{"formula": "LaGaOS2", "sg": "Pbcm", "case": "La vacancy, in the growth that favours it most", "xc": "r²SCAN with HSE06 band edges", "remark": "further charges may be stable", "formation energy with Fermi level in mid gap [eV]": 0.33}
{"formula": "AuHf4N2Zn", "sg": "P-6m2", "xc": "DFT-r2SCAN", "field gradient Vzz (Zn) [×10²¹ V/m²]": -11.8, "field gradient's asymmetry (Zn)": 0.00, "quadrupole coupling size (Zn) [MHz]": 34.9, "highest NQR line (Zn) [MHz]": 10.5, "field gradient Vzz (N) [×10²¹ V/m²]": -0.48, "field gradient's asymmetry (N)": 0.00}
{"formula": "MgZnSnSe4", "sg": "I-4", "case": "at 300 K", "xc": "r²SCAN+rVV10", "median free path (heat carriers) [nm]": 71, "median speed (heat carriers) [km/s]": 1.9, "median lifetime (heat carriers) [ps]": 34}
{"formula": "Ba2SrIn2As4", "sg": "C2/m", "xc": "DFT-HSE06", "lattice constant a [Å]": 16.77, "lattice constant b [Å]": 4.355, "lattice constant c [Å]": 7.907, "density [g/cm³]": 5.425, "mean distance to the nearest neighbour [Å]": 2.851, "β of the conventional cell [°]": 109.0}
{"formula": "InRh2Te3", "sg": "P-3m1", "xc": "DFT-r2SCAN", "band centre from the Fermi level (filled shells, Te 5s) [eV]": -11.36, "electrons per atom (filled shells, Te 5p)": 4.0, "band centre from the Fermi level (filled shells, Te 5p) [eV]": -3.06}
{"formula": "IrTaTiV", "sg": "F-43m", "xc": "DFT-r2SCAN", "electrons per atom (filled shells, Ir 5d)": 7.8, "band centre from the Fermi level (filled shells, Ir 5d) [eV]": -4.04}
{"formula": "BiI6InRb2", "sg": "R3", "case": "at a pressure of 1 GPa", "xc": "DFT-HSE06", "computed band gap [eV]": 1.31}
{"formula": "Ag8Cd15Ga8S32Sn", "sg": "P1", "xc": "r²SCANh", "computed band gap with spin-orbit coupling [eV]": 1.65, "density [g/cm³]": 4.68, "energy above competing phases [meV/atom]": 15}
{"formula": "CeCsSeTe", "sg": "P-3m1", "xc": "r²SCAN+rVV10", "energy above hull [meV/atom]": 11, "cohesive energy [eV/atom]": 4.42, "density [g/cm³]": 5.21, "formation energy with spin-orbit coupling [eV/atom]": -1.813}
{"formula": "AgCd2InS4", "sg": "I-42m", "xc": "r²SCAN+rVV10 and r²SCAN", "largest longitudinal e [C/m²]": 0.40, "largest longitudinal d [pC/N]": 8.9, "largest shear d [pC/N]": 16.1, "size of hydrostatic d [pC/N]": 0.0, "largest longitudinal g [mV m/N]": 103, "largest thickness coupling k2 [%]": 2.1}
{"formula": "AsInLi2S4", "sg": "Imma", "xc": "DFT-r2SCAN", "computed least direct gap [eV]": 2.15}
{"formula": "Ni3Sn5Y2", "sg": "Cmc2_1", "xc": "DFT-r2SCAN", "nearest neighbours (Ni–Sn) [Å]": 2.53, "nearest neighbours (Y–Ni) [Å]": 2.76, "nearest neighbours (Y–Sn) [Å]": 3.11}
{"formula": "C2In2Ta3", "sg": "P-3m1", "xc": "DFT-r2SCAN", "magnetic moment [μB per atom]": 0.00}
{"formula": "Sc(0001) coating on matlockite-type LaOCl(001)", "xc": "r²SCAN+rVV10 with HSE06 band edges", "electron barrier [eV]": 0.766}
{"formula": "C9H16N2O3", "sg": "P-1", "xc": "r²SCAN+rVV10", "bulk over shear modulus": 2.08, "longitudinal sound speed [km/s]": 4.20, "transverse sound speed [km/s]": 2.27, "mean sound speed [km/s]": 2.53, "Debye temperature [K]": 376, "minimum lattice thermal conductivity [W/(m K)]": 1.2}
{"formula": "K4P2PtS8", "sg": "P-1", "xc": "DFT-PBEsol", "computed smallest direct gap [eV]": 2.001}
{"formula": "Ca6HNSn2", "sg": "Fm-3m", "xc": "DFT-r2SCAN", "isochoric specific heat at 298 K [J/(g K)]": 0.441}
{"formula": "Al4GaPSb4", "sg": "R3m", "case": "(0001)-plane biaxial strain: +3%", "xc": "DFT-r2SCAN", "volume [Å³ per atom]": 28.7}
{"formula": "Sc3MoO6", "sg": "R-3", "case": "(11-20) surface, ending in O over 2 Sc, from the bulk band edges", "xc": "r²SCAN+U", "surface ionization energy [eV]": 5.24}
{"formula": "LaO5Tc", "sg": "Cmcm", "xc": "DFT-r2SCAN", "energy above competing phases [meV/atom]": 10}
{"formula": "Ge2TaTiV2", "sg": "P4mm", "xc": "SG4", "formation energy [eV per atom]": -0.58}
{"formula": "BSc2Se", "sg": "P6_3/mmc", "xc": "DFT-PBEsol", "bulk modulus [GPa]": 103}
{"formula": "HgI2N2", "sg": "C2/m", "xc": "r²SCAN+rVV10", "computed least direct gap with spin-orbit coupling [eV]": 1.69}
{"formula": "Ba2Bi3Sr3", "sg": "P6_3/mcm", "xc": "r²SCAN+rVV10", "mean Bader basin volume (Ba) [Å³]": 29.8, "mean Bader basin volume (Sr) [Å³]": 27.1, "mean Bader basin volume (Bi) [Å³]": 59.8}